Crystal & Space group & Theory & Result \\
\hline
Sr$_2$Ag$_2$In & C2/c & r²SCAN & Im ε$_{inter}$ at ħω = 0.5 eV 76; Im ε$_{inter}$ at ħω = 0.75 eV 49; Im ε$_{inter}$ at ħω = 1 eV 39; Im ε$_{inter}$ at ħω = 1.25 eV 28; Im ε$_{inter}$ at ħω = 1.5 eV 21; Im ε$_{inter}$ at ħω = 2 eV 12 \\
KTl2In3F12 & R-3m & r²SCAN & energy above hull (E$_{hull}$) 19 meV atom⁻¹; cohesion energy 3.93 eV atom⁻¹; D$_{calc}$ 5.23 g cm⁻³; formation energy with SOC -2.641 eV atom⁻¹ \\
Pd$_8$Al$_2$Sb & C2/m & SG4 & mean density of states in a window of roughly ±0.4 eV centred on E$_F$ 0.423 states/eV per atom \\
BaFe2F8 & C2 & r²SCAN+U & linear pressure coefficient of E$_g$ -4.0 meV/GPa; computed change in band gap per unit volumetric strain 0.25 eV; computed direct-gap volume deformation potential a$_V$ 0.25 eV; slope of ln(magnetic moment) vs. ln(volume) 0.00; bulk modulus B 61.0 GPa \\